DFT results

Within DFT (PBEsol), calcium pyrotantalate (Ca$_{2}$Ta$_{2}$O$_{7}$) in #2 is found to have a static dielectric constant ε$_{0}$ of 9.9. As measured, Ca2Ta2O7 (monoclinic weberite polytype) has a static permittivity of 22.6 (ceramic, microwave frequency, corrected for porosity).
Within r²SCAN+U and HSE06, potassium jarosite (Fe$_{3}$H$_{6}$KO$_{14}$S$_{2}$) is found to have a static dielectric constant ε$_{0}$ of 8.0.
Within r2SCAN meta-GGA, Y4Al2O9 in P21/c is found to have a static dielectric constant ε$_{0}$ of 13.2.
dehydrated K-natrolite (Al$_{2}$K$_{2}$O$_{10}$Si$_{3}$) was studied in r2SCAN meta-GGA, where its static dielectric constant ε$_{0}$ equals 9.4.